First-principles data

Task: estimate the r²SCAN+rVV10 and r²SCAN result for Ba2S3 (I41md).
Answer: Frohlich constant for electrons 3.07, conduction-band polaron binding energy 80 meV, Fröhlich polaron coupling constant for holes 3.77, stabilisation energy of the hole polaron 100 meV and average LO phonon energy 24 meV

Task: estimate the r2SCAN result for La2AgGaS5 (Cmc21).
Answer: Frohlich constant for electrons 1.61, conduction-band polaron binding energy 51 meV, conduction-band polaron mass 0.87 m_e and average LO phonon energy 31 meV

Q: What does r2SCAN give for BIBO (BiB3O6)?
A: The Frohlich constant for electrons is 2.61, the conduction-band polaron binding energy is 179 meV, the conduction-band polaron mass is 1.5 m_e, the Fröhlich polaron coupling constant for holes is 4.75, the stabilisation energy of the hole polaron is 338 meV and the average LO phonon energy is 66 meV.

Task: estimate the r2SCAN result for BaZn2(BO3)2 (P212121).
Answer: Frohlich constant for electrons 3.25, conduction-band polaron binding energy 139 meV, conduction-band polaron mass 0.95 m_e and average LO phonon energy 41 meV

Task: estimate the r2SCAN result for Y2O2(CN2) (P63/mmc).
Answer: Frohlich constant for electrons 2.27, conduction-band polaron binding energy 156 meV, conduction-band polaron mass 1.3 m_e and average LO phonon energy 66 meV

Q: What does r2SCAN give for YAg3P2S8 (C2/c)?
A: The Frohlich constant for electrons is 1.81, the conduction-band polaron binding energy is 40 meV, the conduction-band polaron mass is 1.1 m_e, the Fröhlich polaron coupling constant for holes is 3.41 and the stabilisation energy of the hole polaron is 79 meV.

Task: estimate the r2SCAN result for CaIn2P2 (P63/mmc).
Answer: Frohlich constant for electrons 0.393, conduction-band polaron binding energy 15 meV, conduction-band polaron mass 0.29 m_e, Fröhlich polaron coupling constant for holes 0.401, stabilisation energy of the hole polaron 16 meV and m* (hole polaron) 0.22 m_e

Task: estimate the r2SCAN result for Ba2GeO4 (P21/c).
Answer: Frohlich constant for electrons 2.75, conduction-band polaron binding energy 121 meV, conduction-band polaron mass 0.72 m_e, Fröhlich polaron coupling constant for holes 8.10 and average LO phonon energy 42 meV

Q: What does r2SCAN give for Ta2Pt3S8 (Pbam)?
A: The Frohlich constant for electrons is 0.380, the conduction-band polaron binding energy is 6.6 meV, the conduction-band polaron mass is 0.58 m_e, the Fröhlich polaron coupling constant for holes is 0.662, the stabilisation energy of the hole polaron is 12 meV and the m* (hole polaron) is 2.2 m_e.

Q: What does r²SCAN+rVV10 and r²SCAN give for BaC2S2O6F6 (C2/c)?
A: The Frohlich constant for electrons is 7.77, the Fröhlich polaron coupling constant for holes is 18.8 and the average LO phonon energy is 36 meV.

Q: What does r2SCAN give for Li6PS5I (Cc)?
A: The Frohlich constant for electrons is 1.68, the conduction-band polaron binding energy is 69 meV, the conduction-band polaron mass is 0.59 m_e, the Fröhlich polaron coupling constant for holes is 3.54, the stabilisation energy of the hole polaron is 150 meV and the m* (hole polaron) is 5.1 m_e.

Q: What does r2SCAN give for CrN2 (P-6m2)?
A: The Frohlich constant for electrons is 0.011, the conduction-band polaron binding energy is 0.89 meV, the conduction-band polaron mass is 1.1 m_e, the Fröhlich polaron coupling constant for holes is 0.008, the stabilisation energy of the hole polaron is 0.67 meV and the m* (hole polaron) is 0.64 m_e.